* Ir₄Ni₅ [I4/mmm, #139]: DFT-r2SCAN elongation of the equilibrium morphology 1, flatness of the equilibrium crystal shape 1.03, largest {hkl} Wulff area fraction 67 %, mean specific surface energy of the Wulff polyhedron 2.32 J m⁻², energy of formation of a 5 nm nanocrystal 0.247 eV/atom, sphericity of the equilibrium crystal shape 0.92